Calculated properties

r²SCAN+rVV10 predicts that hexagonal MoSe2 (P-6m2) has a vertical distance between the top and bottom atoms of a layer of 3.31 Å, a layer strain upon isolation from the bulk of 0.0 %, a centre-to-centre layer separation in the crystal of 7.16 Å and a shortest interlayer contact of 3.85 Å.

r²SCAN+rVV10 predicts that orthorhombic MoP2O8 (P21212) has a vertical distance between the top and bottom atoms of a layer of 6.47 Å, a centre-to-centre layer separation in the crystal of 7.62 Å and a shortest interlayer contact of 2.92 Å.

r²SCAN+rVV10 predicts that rhombohedral ScP2S6 (R3) has a vertical distance between the top and bottom atoms of a layer of 3.33 Å, a layer strain upon isolation from the bulk of 0.0 %, a centre-to-centre layer separation in the crystal of 6.38 Å and a shortest interlayer contact of 3.66 Å.

r²SCAN+rVV10 predicts that rhombohedral Ca2AuSi (R3m) has a vertical distance between the top and bottom atoms of a layer of 3.59 Å, a layer strain upon isolation from the bulk of 1.6 %, a centre-to-centre layer separation in the crystal of 7.41 Å and a shortest interlayer contact of 4.32 Å.

r²SCAN+rVV10 predicts that monoclinic CrNb2Te6 (C2/m) has a vertical distance between the top and bottom atoms of a layer of 3.79 Å, a centre-to-centre layer separation in the crystal of 6.48 Å and a shortest interlayer contact of 3.70 Å.

r²SCAN+rVV10 predicts that rhombohedral Ta2CS2 (R-3m) has a vertical distance between the top and bottom atoms of a layer of 5.57 Å, a layer strain upon isolation from the bulk of 0.0 %, a centre-to-centre layer separation in the crystal of 8.60 Å and a shortest interlayer contact of 3.58 Å.